Calculated properties

trigonal Zn2ZrS4 in No. 156; r²SCAN+rVV10; conventional cell volume (Z = 11): 1605 Å³
trigonal SrCeO3 in No. 156; PBEsol; unit-cell volume (Z = 1): 75.18 Å³; volume per atom: 15.04 Å³
orthorhombic Ba2VGaO5 in No. 46; PBE+U; volume of the conventional unit cell: 546.5 Å³; number of atoms in the cell: 36; volume per atom: 15.18 Å³
In2HfO5 in P1; r2SCAN; cell volume: 797.4 Å³; number of formula units Z: 8
trigonal Ba2NiPtO6 in No. 156; PBEsol; volume of the conventional unit cell: 140.9 Å³; number of formula units Z: 1
cubic In31GeN32 in No. 221; r2SCAN; conventional cell volume (64 atoms): 805.1 Å³
tetragonal Li2CdTiO4 in No. 91; r2SCAN; volume of the conventional unit cell (Z = 4): 321.3 Å³
wurtzite CdS in P63mc; r2SCAN; volume of the unit cell (4 atoms): 101.3 Å³
cubic Ta12IrRh3 in No. 202; r2SCAN; unit cell volume: 1089 Å³; number of formula units Z: 4; volume per atom: 17.01 Å³
MgAt2 in P-3m1; rev-vdW-DF2; unit cell volume (Z = 1): 112.3 Å³
Na3LiCl3I in R3m; LDA; conventional cell volume (hexagonal axes, 24 atoms): 523.6 Å³
monoclinic Na6Ca3U2O12 in No. 5; r2SCAN; unit cell volume (46 atoms): 651.8 Å³
Sn2GeSi5 in P-42m; PBEsol; unit cell volume: 189.0 Å³; number of formula units Z: 1
monoclinic Si2SnGe in No. 12; MS1 (remark: doubtful: a label or description may not fit the structure that was computed); unit-cell volume: 211.4 Å³; number of formula units Z: 2
orthorhombic IrCoCu2Al4 in No. 35; PBE; unit cell volume: 209.9 Å³; number of atoms in the cell: 16; volume per atom: 13.12 Å³
tetragonal HfWO5 in No. 107; r²SCAN+rVV10; unit-cell volume (14 atoms): 267.4 Å³
tetragonal BaAu2B2 in No. 139; r2SCAN; unit cell volume: 197.3 Å³; number of atoms in the cell: 10
MoAl5 in P6322; EAM (force field); unit cell volume (12 atoms): 204.5 Å³
trigonal RaCaPd2O6 in No. 156; r2SCAN; unit cell volume (Z = 1): 150.5 Å³
orthorhombic Zn2GeO4 in No. 74; PBEsol; unit-cell volume (Z = 8): 590.2 Å³
tetragonal FrTl2TaO4 in No. 121; MS1; unit cell volume (Z = 2): 375.6 Å³
rhombohedral AgPt3F18 in No. 148; r2SCAN; cell volume (hexagonal axes, 66 atoms): 1258 Å³
trigonal PdNiAl3 in No. 156; EAM (force field); unit cell volume: 82.27 Å³; number of formula units Z: 1; volume per atom: 16.45 Å³
wurtzite ZnTe; r2SCAN; unit-cell volume: 113.3 Å³; number of formula units Z: 2
bixbyite In2O3 in Ia-3; PBE0; volume of the unit cell (80 atoms): 1042 Å³
KZnSb in P4/nmm; LDA; volume of the unit cell (6 atoms): 158.3 Å³
rock-salt TiC in No. 225; GFN1-xTB (tight binding); volume of the conventional unit cell (Z = 4): 78.40 Å³
monoclinic Ca2TaO3 in No. 12; PBEsol; conventional cell volume: 144.0 Å³; number of atoms in the cell: 12
hexagonal AlB3N2P2 in No. 187; GFN1-xTB (tight binding); volume of the conventional unit cell (Z = 1): 105.4 Å³
tetragonal MnFe2Ru in No. 139; OFR2; volume of the conventional unit cell (Z = 2): 87.62 Å³; volume per atom: 10.95 Å³
triclinic Nb4Sb3Se4S4 in No. 2; r²SCAN+rVV10; unit-cell volume: 706.8 Å³; number of atoms in the cell: 30; volume per atom: 23.56 Å³
monoclinic Si2S5 in No. 15; r²SCAN+rVV10; unit-cell volume: 728.6 Å³; number of formula units Z: 4